DFT results

According to DFT-HSE06, NbIrZn (space group P-6m2) has a lowest optical-branch frequency at the BZ center (negative for an imaginary mode) of 45.54 cm^-1.
According to DFT-r2SCAN, B20 NiSi (space group P213) (-3% biaxial strain in the (001) plane, other dimensions held) has a lowest optical-branch frequency at the BZ center (negative for an imaginary mode) of 114.5 cm^-1.
According to optPBE-vdW, In5PSb4 (space group I-4) has a lowest optical-branch frequency at the BZ center (negative for an imaginary mode) of 44.89 cm^-1.
At the GFN1-xTB (tight binding) level, B4P2AsSb (space group P-4m2) shows a lowest optical-branch frequency at the BZ center (negative for an imaginary mode) of 103.7 cm^-1.
According to SevenNet-l3i5 (machine-learned potential), KCuF2 (space group R-3m) has a lowest optical-branch frequency at the BZ center (negative for an imaginary mode) of 115.8 cm^-1.
At the SevenNet-0+D3(BJ) (machine-learned potential) level, Cd3Zn5S6Te2 (space group P3m1) shows a lowest optical-branch frequency at the BZ center (negative for an imaginary mode) of 13.97 cm^-1.
According to MACE-MPA-0 (machine-learned potential), MgLuPt2Al2 (space group P-3m1) has a lowest optical-branch frequency at the BZ center (negative for an imaginary mode) of 66.85 cm^-1.
At the PET-OMat-S (machine-learned potential) level, RuCu2Al (space group F-43m) shows a lowest optical-branch frequency at the BZ center (negative for an imaginary mode) of 166.5 cm^-1.
According to DFT-PBEsol, KRbH2F4 (space group I422) has a lowest optical-branch frequency at the BZ center (negative for an imaginary mode) of 83.56 cm^-1, a mean high-frequency relative permittivity of 1.968, an orientationally averaged refractive index in the long-wavelength limit of 1.403 and an optical anisotropy Δn (ne − no) of -0.019.
At the CHGNet 0.3.0 (machine-learned potential) level, TiTe2 (space group Fd-3m) shows a lowest optical-branch frequency at the BZ center (negative for an imaginary mode) of -50.70 cm^-1.
At the DFT-PBEsol level, Zr4Hf3TiGe4 (space group I-42m) shows a lowest optical-branch frequency at the BZ center (negative for an imaginary mode) of 68.25 cm^-1.
According to PET-OMat-S (machine-learned potential), Pt6SnSb (space group Fm-3m) has a lowest optical-branch frequency at the BZ center (negative for an imaginary mode) of -43.76 cm^-1.